With r²SCAN, we obtain for RbBa2P5O15 (space group Pc) a bulk modulus divided by modulus of rigidity of 2.00, a vl of 4.42 km s⁻¹, a shear-wave speed cs of 2.42 km s⁻¹, an average sound velocity of 2.70 km s⁻¹, a T_Debye of 324 K and a κL,min of 0.84 W/m-K.

Calculations on Pd4CaP2 (space group Cmmm, No. 65) with r²SCAN (remark: metallic, and in good metals electrons carry most of the heat) yield a bulk modulus divided by modulus of rigidity of 2.86, a vl of 5.01 km s⁻¹, a shear-wave speed cs of 2.45 km s⁻¹, an average sound velocity of 2.75 km s⁻¹, a T_Debye of 325 K and a κL,min of 0.87 W/m-K.